Simulation summary

Compound	Space group	System	Theory	Remark	Result
Na2RbSbBr6	#146	-	HSE	-	theoretical band gap 3.97 eV
Hf4PtZn3	Pmm2	-	r²SCAN	-	mean Bader charge (Hf) 1.35 e; mean Bader charge (Pt) -2.08 e; mean Bader charge (Zn) -1.11 e
CaCu2Ga3	P6/mmm	-	r²SCAN	-	plasma frequency 6.12 eV; rms Fermi velocity 9.97 ×10⁵ m/s; resistivity times mean free path 13.5 ×10⁻¹⁶ Ω m²; lowest plasma frequency 6.02 eV; highest plasma frequency 6.17 eV; resistivity times mean free path along best axis 13.5 ×10⁻¹⁶ Ω m²
Au3NiSc4	#123	-	the RPA on the bulk modulus (on r2SCAN's orbitals)	-	bulk modulus by the RPA 117.6 GPa
Ag3Sn	Fm-3m	(100) surface, ending in half a plane of Ag over AgSn	r²SCAN	-	surface energy 0.71 J/m2
GaMg2AgS4	#121	N on the S site (N(S)), in the growth that favours it most	r2SCAN with HSE06 band edges	further charges may be stable	formation energy with Fermi level in mid gap 2.72 eV
Al2La2GeS8	#36	at 600 K	r²SCAN	-	cubic forces at classical thermal displacements percent of harmonic 24; four phonon percent of heat carrying phonons scattering 10; tunnelling percent of conductivity 25
Pt2PdB	#74	-	r²SCAN	-	states at the Fermi level per eV per atom of its element (Pd 4d) 0.42; states at the Fermi level per eV per atom of its element (Pt 5d) 0.57; states at the Fermi level per eV per atom of its element (B 2p) 0.25
CeNa8Si6O18	#166	-	r²SCAN	-	bulk modulus 93 GPa
Nb2Ir2GaSb	I-42d	Te on Sb's site	HSE	further charges may be stable	transition level above valence band (+1/0) 0.97 eV; transition level below conduction band (+1/0) 0.00 eV
ZnSnF6	R-3	O on F's site	r2SCAN with HSE06 band edges	-	transition level above valence band (0/-1) 4.00 eV; transition level below conduction band (0/-1) 2.35 eV
Cs2FeF5	P4/mmm	-	r2SCAN+U shifted to the HSE06 gap	-	refractive index at long wavelengths 1.48; electronic permittivity 2.18; refractive index at 589 nm 1.49; birefringence at long wavelengths 0.006; birefringence at 589 nm 0.007; Abbe number 56
NiMoAs2	#194	-	r²SCAN	-	electrons per atom (filled shells, Mo 4d) 5.4; band centre from the Fermi level (filled shells, Mo 4d) -3.08 eV; electrons per atom (filled shells, Ni 3d) 8.8; band centre from the Fermi level (filled shells, Ni 3d) -2.69 eV; electrons per atom (filled shells, As 4s) 1.6; band centre from the Fermi level (filled shells, As 4s) -12.24 eV
Sn3InPd4Ba2	#115	-	r²SCAN	-	nearest neighbours (Pd–Sn) 2.70 Å; nearest neighbours (Pd–In) 2.76 Å; nearest neighbours (Ba–Pd) 3.56 Å
Bi5Ca8P	#82	-	r2SCAN+rVV10	-	theoretical band gap with spin-orbit coupling 0.00 eV
CrBa2N3	#2	-	r²SCAN	-	strongest infrared line 750 cm-1; strongest infrared line's intensity 1888 km/mol; total infrared intensity 5619 km/mol; highest polar longitudinal frequency 865 cm-1